Calculations on Co4ZnGa3 in R-3m with HSE03 yield a unit-cell volume (hexagonal axes, 24 atoms) of 275.2 Å³.
With DFT (PBE), we obtain for tetragonal GeZrO₄ in P-4m2, #115 a unit cell volume (Z = 1) of 66.16 Å³.
With MACE-MPA-0 (machine-learned potential), we obtain for TlSe-type InGaTe2 in I4/mcm a unit cell volume of 502.6 Å³, a number of formula units Z of 4 and a volume per atom of 31.41 Å³.
With PET-MAD-S 1.6 (machine-learned potential), we obtain for rhombohedral Hf₂CTe in R-3m, #166 a cell volume (hexagonal axes, 12 atoms) of 211.1 Å³.